Computed values

Calculations on BaCrNiAs2 [I-4m2] (at 12 GPa) with GGA-PBEsol yield a density of states within about 0.2 eV of the Fermi energy of 0.548 states/eV per atom, a spin polarization P close to the Fermi level of 17.32 % and a maximum spin magnetic moment on a single atom of 1.722 Bohr magnetons.